DFT results

formula  space group  system  theory  remark  result
Ga<sub>2</sub>AlSbTe<sub>6</sub>  P1, No. 1  -  r²SCAN+rVV10  -  volume 32.5 Å³ per atom
Mg<sub>6</sub>GeO<sub>8</sub>  Fm-3m, No. 225  P = 3 GPa  GGA-PBEsol  -  lowest optical phonon at the zone centre (negative if imaginary) 213.7 cm⁻¹; mean lattice thermal conductivity at 300 K 16.90 W/(m K); mean lattice thermal conductivity at 300 K with a single isotope of each element 17.46 W/(m K)
Be(NO3)2·4H2O  I-42d  -  HSE  -  calculated least direct gap 5.73 eV; calculated band gap with spin-orbit coupling 5.68 eV
ScPtAlSi  C2/m, No. 12  -  r²SCAN  -  electrons per atom (filled shells, Si 3p) 3.0; band centre from the Fermi level (filled shells, Si 3p) -4.56 eV
BaCdBiF  -  slab cut parallel to the (100) plane, ≈9-Å-thick layer with the outermost Bi substituted by Sb, indices in the ordered crystal's lattice basis  HLE16  -  calculated band gap 1.17 eV
Sc<sub>4</sub>Ge<sub>2</sub>O  I4/mmm, No. 139  -  r²SCAN  -  elastic constant (C11) 217 GPa; elastic constant (C12) 52.7 GPa; elastic constant (C13) 56.3 GPa; elastic constant (C33) 168 GPa; elastic constant (C44) 47.9 GPa; elastic constant (C66) 71.0 GPa
CsH5P2O6  C2/c  H vacancy, site 8f at 0.19 0.43 0.4  HSE  By its imaginary polar vibration the perfect crystal would distort at 0 K, and these numbers are for the undistorted form  transition level above valence band (+1/-1) 1.97 eV; transition level below conduction band (+1/-1) 6.24 eV
Zr<sub>3</sub>VTa<sub>6</sub>Si<sub>8</sub>  P1, No. 1  -  GGA-PBEsol  -  density of states within about 0.4 eV of the Fermi level 0.492 states/eV per atom; spin polarisation near the Fermi level 7.44 %
AuAgSn  P4/nmm, No. 129  -  r²SCAN  -  resistivity times mean free path, ρλ (along c) 12.89 10⁻¹⁶ Ω m²
cubic lead selenide (110) deposited on monoclinic zirconium triselenide (001)  -  -  r²SCAN+rVV10  -  work of separation 0.308 J/m²; shortest distance across 3.46 Å; interface dipole -0.0646 eV
HfCu<sub>2</sub>Zn<sub>10</sub>  Fmmm, No. 69  -  r²SCAN  -  width of hyperbolic range 0.00 eV; mean interband ε2 from 800 to 2500 nm 46
La2Rh3Al5  Ibam  -  r²SCAN  -  unscreened plasma energy of free electrons 2.42 eV; least unscreened plasma energy over polarisations 2.07 eV; lowest plasmon 14.41 eV; plasmonic quality −ε1/ε2 at 633 nm 0.08; sunlight absorbed by an opaque piece 45 %; daylight through a 10 nm film 32 %
trigonal silica(10-10) contacted by orthorhombic Hf<sub>3</sub>AlN(021), coincidence cell 2  -  -  r²SCAN+rVV10 with HSE06 band edges  this method failed a lab check: a barrier's change between two metals on one substrate  electron barrier 2.45 eV; hole barrier 5.41 eV
Lu<sub>3</sub>Os  Pnma, No. 62  189Os Mössbauer resonance  r²SCAN  -  isomer shift against a source of ¹⁸⁹Ir (Os) -2.30 mm/s
Ca<sub>2</sub>Pd<sub>2</sub>In  C2/c, No. 15  -  r²SCAN  -  mean linear thermal expansion at 300 K in the full quasi-harmonic approximation by r2SCAN 15.8 10⁻⁶/K; share of the positive part of the expansion at 300 K that modes with a negative Grüneisen parameter cancel, by r2SCAN 0.00 %
FeNi5Al  P4/mmm  -  TM  not the ground state  density of states within about 0.4 eV of the Fermi level 1.101 states/eV per atom; largest spin moment on one atom 2.854 μB
Ca<sub>4</sub>CuIn<sub>3</sub>  P4/mmm, No. 123  -  r²SCAN  -  unscreened plasma energy of free electrons 5.65 eV; least unscreened plasma energy over polarisations 5.02 eV; lowest plasmon 10.73 eV; plasmonic quality −ε1/ε2 at 633 nm 0.88; sunlight absorbed by an opaque piece 32 %; daylight through a 10 nm film 42 %
RbLi2YBr6  R3  -  r²SCAN+rVV10  -  energy above hull 44 meV/atom; cohesive energy 3.66 eV/atom; density 3.78 g/cm³
Nb<sub>2</sub>Fe<sub>5</sub>GeB<sub>2</sub>  P4/mbm, No. 127  -  r²SCAN  -  plasma frequency 1.96 eV; rms Fermi velocity 2.00 ×10⁵ m/s; resistivity times mean free path 27.9 ×10⁻¹⁶ Ω m²; lowest plasma frequency 1.42 eV; highest plasma frequency 2.74 eV; resistivity times mean free path along best axis 14.5 ×10⁻¹⁶ Ω m²
Cu<sub>2</sub>CdGeTe<sub>4</sub> (010)  Pmn2<sub>1</sub>, No. 31  -  r²SCAN  on (010), C next to Cu, H to Cu and Te  energy of CH4's fragments side by side in r2SCAN 2.26 eV
trigonal Ho<sub>2</sub>O<sub>2</sub>Se(0001) contacted by orthorhombic Cu<sub>2</sub>SnTe<sub>3</sub>(101)  -  -  r²SCAN+rVV10 with HSE06 band edges  this method failed a lab check: a barrier's change between two metals on one substrate; 4f levels left out  electron barrier 2.12 eV; hole barrier 0.84 eV
SbO(PO<sub>4</sub>)  P2<sub>1</sub>2<sub>1</sub>2<sub>1</sub>, No. 19  -  r²SCAN  -  bulk over shear modulus 1.36; longitudinal sound speed 6.22 km/s; transverse sound speed 3.79 km/s; mean sound speed 4.18 km/s; Debye temperature 526 K; minimum lattice thermal conductivity 1.4 W/(m K)
Cu<sub>14</sub>ZnSi  Amm2, No. 38  -  r²SCAN  -  mean Bader basin volume (Cu) 11.5 Å³; mean Bader basin volume (Zn) 11.2 Å³; mean Bader basin volume (Si) 13.5 Å³
Sc<sub>6</sub>Fe<sub>16</sub>Si<sub>7</sub>  I4/mmm, No. 139  -  r²SCAN  -  net moment 0.00 μB per atom